Formula, Space group, System, Method, Remark, Result
Mo2Zn3O9, P2_1/m, "antisite Mo on the Zn sublattice, atomic position 2e: 0.35, 0.25, 0.2", r2SCAN with HSE06 band edges, -, "ZPL (h⁺ capture at q = +1) 2.35 eV; relaxation energy for hole capture in charge state +1 1.00 eV; average phonon energy for hole capture in charge state +1 71 meV; lower-bound Huang-Rhys factor for capture of a hole by the defect with charge +1 14.1; classical activation barrier to radiationless hole capture at a centre of charge +1 0.46 eV; Eem (radiative h⁺ capture, initial charge +1) 1.35 eV"
GaLu5S9, P-1, "Zr on the Lu site, Wyck. 2i, x/a = 0.36, y/b = 0.16, z/c = 0.77", r2SCAN with HSE06 band edges, further charges may be stable, "ZPL (h⁺ capture at q = 0) 2.10 eV; relaxation energy for hole capture in charge state 0 0.41 eV; average phonon energy for hole capture in charge state 0 30 meV; lower-bound Huang-Rhys factor for capture of a hole by the defect with charge 0 13.4; classical activation barrier to radiationless hole capture at a centre of charge 0 1.76 eV; Eem (radiative h⁺ capture, initial charge 0) 1.69 eV"
cubic scandium oxide, -, native Sc interstitial, HSE06, -, "ZPL (h⁺ capture at q = +2) 4.01 eV; relaxation energy for hole capture in charge state +2 0.95 eV; average phonon energy for hole capture in charge state +2 68 meV; lower-bound Huang-Rhys factor for capture of a hole by the defect with charge +2 13.9; classical activation barrier to radiationless hole capture at a centre of charge +2 2.47 eV; Eem (radiative h⁺ capture, initial charge +2) 3.06 eV"
BiCa2F, P2_1/c, antisite Bi on the F sublattice, r2SCAN+rVV10 with HSE06 band edges, -, "ZPL (h⁺ capture at q = -1) 1.21 eV; relaxation energy for hole capture in charge state -1 0.46 eV; average phonon energy for hole capture in charge state -1 23 meV; lower-bound Huang-Rhys factor for capture of a hole by the defect with charge -1 20.1; classical activation barrier to radiationless hole capture at a centre of charge -1 0.31 eV; Eem (radiative h⁺ capture, initial charge -1) 0.75 eV"
C15H10Cl2O, P-1, F on the O site, r2SCAN+rVV10 with HSE06 band edges, further charges may be stable, "zero-phonon line (ZPL) for electron capture at q = +1 1.90 eV; Franck-Condon shift dFC for capture of an electron by a center of charge +1 0.14 eV; average phonon energy ⟨ħω⟩ for electron trapping at a defect of charge +1 81 meV; Eem (radiative e⁻ capture, initial charge +1) 1.76 eV; full width at half maximum of the emission band at room temperature for electron capture at charge +1 0.26 eV"
GaAl2Sb3, Cc, "Sb vacancy, site 4a at 0.12 0.08 0.37", r2SCAN+rVV10 with HSE06 band edges, further charges may be stable, "zero-phonon line (ZPL) for electron capture at q = -2 0.88 eV; Franck-Condon shift dFC for capture of an electron by a center of charge -2 0.30 eV; average phonon energy ⟨ħω⟩ for electron trapping at a defect of charge -2 18 meV; lower bound on the Huang–Rhys factor S for electron capture in charge state -2 16.6; classical barrier for nonradiative electron capture in the -2 charge state 0.27 eV; Eem (radiative e⁻ capture, initial charge -2) 0.57 eV"
HfGe2O6, C2/c, interstitial O, r2SCAN with HSE06 band edges, further charges may be stable, "ZPL (h⁺ capture at q = -2) 3.22 eV; relaxation energy for hole capture in charge state -2 1.26 eV; average phonon energy for hole capture in charge state -2 44 meV; lower-bound Huang-Rhys factor for capture of a hole by the defect with charge -2 28.7; classical activation barrier to radiationless hole capture at a centre of charge -2 0.76 eV; Eem (radiative h⁺ capture, initial charge -2) 1.96 eV"
SnBeCu2Se4, I-4, "antisite Sn on the Cu sublattice, Wyckoff 2c, x = 0, y = 0.5, z = 0.25", r2SCAN with HSE06 band edges, further charges may be stable, "zero-phonon line (ZPL) for electron capture at q = +2 0.83 eV; Franck-Condon shift dFC for capture of an electron by a center of charge +2 0.33 eV; average phonon energy ⟨ħω⟩ for electron trapping at a defect of charge +2 22 meV; lower bound on the Huang–Rhys factor S for electron capture in charge state +2 14.8; classical barrier for nonradiative electron capture in the +2 charge state 0.19 eV; Eem (radiative e⁻ capture, initial charge +2) 0.50 eV"
PdNa2P2O7, C2/c, "C on the O site, 8f site at (0.11, 0.22, 0.01)", r2SCAN with HSE06 band edges, -, "zero-phonon line (ZPL) for electron capture at q = +1 2.35 eV; Franck-Condon shift dFC for capture of an electron by a center of charge +1 1.00 eV; average phonon energy ⟨ħω⟩ for electron trapping at a defect of charge +1 74 meV; lower bound on the Huang–Rhys factor S for electron capture in charge state +1 13.6; classical barrier for nonradiative electron capture in the +1 charge state 0.45 eV; Eem (radiative e⁻ capture, initial charge +1) 1.35 eV"
beta-vanadium pentoxide, -, "vacant O site, atomic position 2e: 0.68, 0.25, 0.0", r2SCAN+rVV10 with HSE06 band edges, further charges may be stable, "ZPL (h⁺ capture at q = +1) 2.12 eV; relaxation energy for hole capture in charge state +1 0.71 eV; average phonon energy for hole capture in charge state +1 80 meV; lower-bound Huang-Rhys factor for capture of a hole by the defect with charge +1 8.8; classical activation barrier to radiationless hole capture at a centre of charge +1 0.71 eV; Eem (radiative h⁺ capture, initial charge +1) 1.42 eV"
CdI2-type hafnium disulfide, -, vanadium on the Hf site, HSE06, -, "zero-phonon line (ZPL) for electron capture at q = 0 1.46 eV; Franck-Condon shift dFC for capture of an electron by a center of charge 0 0.47 eV; average phonon energy ⟨ħω⟩ for electron trapping at a defect of charge 0 37 meV; lower bound on the Huang–Rhys factor S for electron capture in charge state 0 12.9; classical barrier for nonradiative electron capture in the 0 charge state 0.51 eV; Eem (radiative e⁻ capture, initial charge 0) 0.98 eV"
Ca4Al2Si2O11, C2, Mg on Al's site, r2SCAN with HSE06 band edges, further charges may be stable, "zero-phonon line (ZPL) for electron capture at q = 0 5.11 eV; Franck-Condon shift dFC for capture of an electron by a center of charge 0 1.37 eV; average phonon energy ⟨ħω⟩ for electron trapping at a defect of charge 0 66 meV; lower bound on the Huang–Rhys factor S for electron capture in charge state 0 20.6; classical barrier for nonradiative electron capture in the 0 charge state 2.54 eV; Eem (radiative e⁻ capture, initial charge 0) 3.74 eV"
tin(II) oxide carbodiimide, Pccn, Si on the N site, r2SCAN with HSE06 band edges, -, "zero-phonon line (ZPL) for electron capture at q = 0 1.13 eV; Franck-Condon shift dFC for capture of an electron by a center of charge 0 0.53 eV; average phonon energy ⟨ħω⟩ for electron trapping at a defect of charge 0 52 meV; lower bound on the Huang–Rhys factor S for electron capture in charge state 0 10.1; classical barrier for nonradiative electron capture in the 0 charge state 0.17 eV; Eem (radiative e⁻ capture, initial charge 0) 0.60 eV"
BaGeSi3O9, P-6c2, K on the Ba site, r2SCAN with HSE06 band edges, further charges may be stable, "zero-phonon line (ZPL) for electron capture at q = 0 4.69 eV; Franck-Condon shift dFC for capture of an electron by a center of charge 0 1.34 eV; average phonon energy ⟨ħω⟩ for electron trapping at a defect of charge 0 80 meV; lower bound on the Huang–Rhys factor S for electron capture in charge state 0 16.8; classical barrier for nonradiative electron capture in the 0 charge state 2.09 eV; Eem (radiative e⁻ capture, initial charge 0) 3.35 eV"